Calculated properties

We ran r²SCAN+U shifted to the HSE06 gap on Mn2TiSnO6 [R3] and found that its n(E ⊥ c) at 589 nm is 2.24 and its index of refraction for c-polarized light (589 nm) is 2.18.
When Li3PaI7 [Cm, #8] is calculated with r²SCAN+rVV10, the electron effective mass mn* (density of states) is 11 mₑ, the effective density of states at the conduction band edge at 300 K is 9.1e+20 cm^-3, the gap to the next-higher conduction band in the same spin channel is 0.01 eV, the hole DOS mass mdh is 19 mₑ, the effective density of states in the valence band at 300 K is 2.1e+21 cm^-3 and the energy separation to the next valence band of the same spin is 1.15 eV.
We ran r²SCAN on CuSbF6 [R-3, #148] and found that its min. optical phonon freq. at Γ (imag. as negative) is 64.08 cm-1.
When ordered ZnSn0.5Ge0.5N2 [I-4, #82] is calculated with r²SCAN (remark: signs depend on the cell's orientation), the second harmonic generation (SHG) coefficient d31 is -5.38 pm/V and the second harmonic generation (SHG) coefficient d14 is -1.62 pm/V.
We ran r²SCAN on dolomite CaMg(CO3)2 [R-3] and found that its phonon-induced slope of Eg(T) at 300 K without thermal expansion is -1.23 meV/K, its constant-volume zero-point band-gap renormalisation is -1125 meV and its electron-phonon renormalization of the band gap at 300 K (fixed lattice) is -1325 meV.
We ran r²SCAN on Nb4MoRh [P2/m, #10] and found that its small-sphere absorption in water over the 400–700 nm range is 11 μm²/μm³ and its small-sphere absorption in water over the 700–1350 nm range is 2.7 μm²/μm³.
We ran r²SCAN on Ti4SiC2Sb [P-6m2, #187] and found that its free-carrier plasma energy without interband screening is 4.83 eV, its smallest principal Drude plasma energy ħω_p is 3.41 eV, its lowest-energy plasmon is 17.07 eV, its solar absorptivity of the opaque material is 44 %, its VLT (10 nm film) is 26 % and its hyperbolic window width is 0.00 eV.
We ran r²SCAN+U on quadruple perovskite PrCu3Mn4O12 (remark: metallic, and in good metals electrons carry most of the heat) and found that its bulk modulus divided by modulus of rigidity is 1.99, its speed of sound (longitudinal) is 7.51 km s⁻¹, its shear sound velocity is 4.12 km s⁻¹, its Debye sound velocity vD is 4.59 km s⁻¹, its θ_Debye is 640 K and its minimum lattice thermal conductivity is 1.9 W/m-K.
When Si3PH9 [P21/c, #14] is calculated with r²SCAN+rVV10, the CBM effective mass is 1.50 mₑ.
We ran r²SCAN on Ag3PdF7 [Cm, #8] and found that its volume per atom is 14 A^3/atom.
We ran DD-RSH-CAM on the point defect Zr_Tb in TbErAg2Se4 [Cmm2, #35] (remark: further charges may be stable; 4f levels left out) and found that its donor level (+1/0) above Ev is 1.31 eV, its donor ionization energy (+1/0) is 0.75 eV, its acceptor ionization energy (0/−1) is 2.05 eV and its acceptor level (0/−1) below Ec is 0.01 eV.
We ran r²SCAN on KMnIrO6 [P312, #149] and found that its calculated energy band gap is 0.0 eV.
When YZnInTe3 [Cmcm, #63] is calculated with r²SCAN+rVV10, the minimum zinc–tellurium bond distance d_min is 2.64 Å, the minimum yttrium–tellurium bond distance d_min is 3.07 Å and the minimum indium–tellurium bond distance d_min is 3.43 Å.
When Mg6S5Se [C222, #21] is calculated with PBEsol, the volume per atom is 23 A^3/atom.
We ran r²SCAN+rVV10 with HSE06 band edges on the point defect Pr_K in K3Al2As3 [P21/m, #11] (site 2e at 0.03 0.25 0.15, in the growth that favours it most) (remark: further charges may be stable) and found that its formation energy (charge +2, Fermi level at VBM) is -0.05 eV, its formation energy (charge +1, Fermi level at VBM) is 1.15 eV, its formation energy (charge 0, Fermi level at VBM) is 2.76 eV, its formation energy (charge -3, Fermi level at VBM) is 9.37 eV and its formation energy (charge -4, Fermi level at VBM) is 11.98 eV.
When Li3VO4·8H2O [P1, #1] is calculated with r²SCAN and r²SCAN+rVV10, the highest longitudinal-optic (LO) polar mode frequency is 3350 cm-1.
When Y3Mg4 [I4/mmm, #139] is calculated with r²SCAN, the optical reflectivity R at 450 nm is 54 %, the optical reflectivity R at 550 nm is 57 %, the optical reflectivity R at 633 nm is 60 % and the optical reflectivity R at 650 nm is 60 %.
When the (210) surface of Ta3Sn [Pm-3n] is calculated with r²SCAN, the work function is 4.3 eV.
When C12H16CaN12O16Rb2 [C2/m, #12] is calculated with r²SCAN+rVV10, the mean Rb Bader volume is 25.9 Å3, the mean Ca Bader volume is 12.2 Å3, the mean C Bader volume is 3.9 Å3, the mean O Bader volume is 17.6 Å3, the mean N Bader volume is 13.0 Å3 and the mean H Bader volume is 2.0 Å3.
We ran r²SCAN on Rh5Ga2As (010) [Pbam, #55] (outermost layer half a layer of RhAs, subsurface Rh) and found that its perpendicular relaxation of the outermost rhodium atoms away from the slab's central plane is -0.31 Å and its perpendicular relaxation of the outermost arsenic atoms away from the slab's central plane is -0.16 Å.
When NbV2SiC4 [P3m1, #156] is calculated with optB88-vdW, the density of states within about 0.2 eV of the Fermi energy is 0.622 states/eV per atom.
We ran MACE-MPA-0 (machine-learned potential) on BaNbNiAs2 [I-4m2, #119] and found that its ΔHf is -0.7 eV/atom.
When Ti4WPd3 [P4/mmm, #123] is calculated with r²SCAN, the Fermi-level DOS projected onto Ti 3d orbitals (per eV per Ti atom) is 1.01, the Fermi-level DOS projected onto W 5d orbitals (per eV per W atom) is 0.65 and the Fermi-level DOS projected onto Pd 4d orbitals (per eV per Pd atom) is 0.29.
When GaRhF6 [R-3, #148] is calculated with r²SCAN, the volume per atom is 12 A^3/atom.